MACE-MPA-0 (machine-learned potential) gives Ca₂CoOsO₆ (I4/m, #87) (remark: without LO-TO splitting) a highest optical phonon frequency at Γ of 672 cm-1.
r2SCAN gives CsCl-type RhIn (Pm-3m) (+1.6% biaxial strain in the (110) plane) (remark: without LO-TO splitting) a highest optical phonon frequency at Γ of 183 cm-1.
PET-MAD-S 1.6 (machine-learned potential) gives In4GaSb5 (I-4) (remark: without LO-TO splitting) a highest optical phonon frequency at Γ of 197 cm-1.
r2SCAN gives barium pentatitanate (P2₁/c, #14) (remark: without LO-TO splitting) a highest optical phonon frequency at Γ of 840 cm-1.
r2SCAN predicts that V₃AlC₂ (P6₃/mmc, #194) (remark: without LO-TO splitting) has a highest optical phonon frequency at Γ of 705 cm-1.
r2SCAN+U gives V2Mo3O14 (P1) (remark: without LO-TO splitting) a highest optical phonon frequency at Γ of 1066 cm-1.
r2SCAN+U gives cubic rubidium nickel fluoride (remark: without LO-TO splitting) a highest optical phonon frequency at Γ of 388 cm-1.
SevenNet-0 (machine-learned potential) predicts that Ge₃Si₂C (P3m1, #156) (-1% biaxial strain in the (10-10) plane) (remark: without LO-TO splitting) has a highest optical phonon frequency at Γ of 683 cm-1.
r2SCAN predicts that Lu₅NiPb₃ (P6₃/mcm, #193) (remark: has imaginary modes; without LO-TO splitting) has a highest optical phonon frequency at Γ of 168 cm-1.
SevenNet-l3i5 (machine-learned potential) gives K₂CuGaF₆ (C2/m, #12) (remark: without LO-TO splitting) a highest optical phonon frequency at Γ of 546 cm-1.
PBEsol gives Ba₂MnTeO₆ (Fm-3m, #225) (remark: not the ground state; without LO-TO splitting) a highest optical phonon frequency at Γ of 538 cm-1.
PBEsol predicts that InAlPAs (P3m1, #156) (+1.5% shear strain between [1-100] and [0001]) (remark: without LO-TO splitting) has a highest optical phonon frequency at Γ of 423 cm-1.
LDA gives La₃SnO (Pm-3m, #221) (-1.6% biaxial strain in the (001) plane) (remark: without LO-TO splitting) a highest optical phonon frequency at Γ of 407 cm-1.
LDA predicts that PtAg₃ (Pm-3m, #221) (at 2 GPa) (remark: without LO-TO splitting) has a highest optical phonon frequency at Γ of 202 cm-1.
r2SCAN gives Al₂BiSbTe₄ (P2/m, #10) (remark: without LO-TO splitting) a highest optical phonon frequency at Γ of 235 cm-1.
PBEsol predicts that MgCd₂S₃ (Immm, #71) (remark: without LO-TO splitting) has a highest optical phonon frequency at Γ of 257 cm-1.
r2SCAN predicts that SrMnN₃ (Cmcm, #63) (remark: has imaginary modes; without LO-TO splitting) has a highest optical phonon frequency at Γ of 1372 cm-1.
rVV10 predicts that Cu₂ZrCl₆ (R-3, #148) (remark: without LO-TO splitting) has a highest optical phonon frequency at Γ of 308 cm-1.
PET-OMAD-S (machine-learned potential) predicts that Cs₂HgGeSe₄ (I-42m, #121) (remark: without LO-TO splitting) has a highest optical phonon frequency at Γ of 259 cm-1.
rVV10 gives Zr₃VSe₈ (R-3m, #166) (remark: without LO-TO splitting) a highest optical phonon frequency at Γ of 250 cm-1.
HSE06 predicts that B₅PAsSb₃ (R3m, #160) (+1.5% biaxial strain in the (10-10) plane, other dimensions held) (remark: without LO-TO splitting) has a highest optical phonon frequency at Γ of 742 cm-1.
PBEsol gives CaLaIrCu (Amm2) (remark: without LO-TO splitting) a highest optical phonon frequency at Γ of 189 cm-1.
PBEsol predicts that AgBSe₂ (Cc, #9) (at 8 GPa) (remark: without LO-TO splitting) has a highest optical phonon frequency at Γ of 668 cm-1.
SevenNet-0 (machine-learned potential) gives Pb₆HgSe₇ (I4/mmm, #139) (remark: without LO-TO splitting) a highest optical phonon frequency at Γ of 159 cm-1.
HSE06 predicts that Mg2ZnHgS4 (P-42m) (remark: without LO-TO splitting) has a highest optical phonon frequency at Γ of 348 cm-1.
PET-MAD-S 1.6 (machine-learned potential) gives BeLiAgGeS4 (I-4) (remark: without LO-TO splitting) a highest optical phonon frequency at Γ of 571 cm-1.
PET-OMat-S (machine-learned potential) predicts that SrPdZnAl₂ (I4mm, #107) (remark: without LO-TO splitting) has a highest optical phonon frequency at Γ of 267 cm-1.
MACE-MPA-0 (machine-learned potential) gives Au5Ag6Ga (Immm) (remark: without LO-TO splitting) a highest optical phonon frequency at Γ of 136 cm-1.
r2SCAN+U predicts that BiFe(AsO4)2 (I-4m2) (remark: has imaginary modes; without LO-TO splitting) has a highest optical phonon frequency at Γ of 897 cm-1.